{"formula": "monoclinic HfO2", "sg": "P21/c", "case": "Al on Hf's site next to In on Hf's site", "xc": "r²SCAN", "remark": "the host may rearrange around Al_Hf–In_Hf(0)", "metastable (0/-) level relative to the valence band maximum [eV]": 0.85}